DFT results

ordered PbS0.2Te0.8 in R-3m was studied in PET-OMat-S (machine-learned potential), where its unit cell volume (hexagonal axes, 30 atoms) equals 1009 Å³. Ir2TaMg in Fm-3m was studied in PET-OMAD-S (machine-learned potential), where its unit-cell volume equals 244.6 Å³ and its number of atoms in the cell equals 16. MgHgCd2Te4 in P1 was studied in PET-OMat-S+D3(BJ) (machine-learned potential), where its unit cell volume (8 atoms) equals 274.9 Å³. Within r2SCAN+rVV10, InSbS2 in P21/m is found to have a unit cell volume (Z = 2) of 205.8 Å³. CuNiTe in F-43m was studied in optB86b-vdW, where its unit cell volume (12 atoms) equals 200.1 Å³. SnMgPb3Te5 in R3m was studied in PBEsol0, where its volume of the unit cell (hexagonal axes) equals 939.3 Å³ and its number of atoms in the cell equals 30. BaSeS in Cc was studied in PBE, where its unit cell volume equals 384.0 Å³ and its number of atoms in the cell equals 12. Within r2SCAN, NiMoB2 in Pnma is found to have a volume of the conventional unit cell of 145.6 Å³ and a number of formula units Z of 4. Within r2SCAN+rVV10, Sc(OH)I2·5H2O in P-1 is found to have a unit cell volume of 514.4 Å³, a number of formula units Z of 2 and a volume per atom of 12.86 Å³. Within r2SCAN+D3(BJ), HgCd3O4 in Pmmm is found to have a cell volume of 107.0 Å³ and a number of formula units Z of 1. RhNbAs in Pnma was studied in PBEsol, where its unit cell volume equals 181.3 Å³ and its number of atoms in the cell equals 12. ReTiCa2O6 in Fm-3m was studied in MACE-MPA-0 (machine-learned potential), where its unit cell volume (Z = 4) equals 485.2 Å³. Ho2Au5 in P21/m was studied in PBE, where its cell volume V equals 284.9 Å³ and its number of atoms in the cell equals 14. Within r2SCAN+rVV10, Zn4PdPtScLa in Amm2 is found to have a unit-cell volume of 289.2 Å³ and a number of atoms in the cell of 16. Within EAM (force field), B2 PdCu in Pm-3m is found to have a unit-cell volume (Z = 1) of 27.31 Å³. Within LDA, L10 PtNi is found to have a volume of the unit cell (2 atoms) of 24.89 Å³. SnZnO2 in Imma was studied in r2SCAN+D3(BJ)-ATM, where its unit cell volume equals 267.0 Å³, its number of atoms in the cell equals 16 and its volume per atom equals 16.69 Å³. Within r2SCAN+SOC, ordered Ta0.25Nb0.75Mo in Pmmm is found to have a unit cell volume of 133.3 Å³, a number of atoms in the cell of 8 and a volume per atom of 16.66 Å³. Within PBE+U, zircon-type lanthanum vanadate is found to have a conventional cell volume (Z = 4) of 374.9 Å³. half-Heusler PdLuSb was studied in r2SCAN, where its cell volume V (Z = 4) equals 273.6 Å³ and its volume per atom equals 22.80 Å³. Within r2SCAN+U, NpKCs2F6 in R-3m is found to have a unit cell volume (hexagonal axes) of 682.5 Å³ and a number of formula units Z of 3. Within r2SCAN, Zn2Cu2MgSr in P-3m1 is found to have a conventional cell volume of 116.4 Å³ and a number of atoms in the cell of 6. Within PBE+U, Fe12Eu2As4P3 in P-6 is found to have a unit cell volume of 285.6 Å³, a number of atoms in the cell of 21 and a volume per atom of 13.60 Å³. CuGdGe in P63/mmc was studied in PBEsol, where its cell volume equals 113.6 Å³ and its number of atoms in the cell equals 6.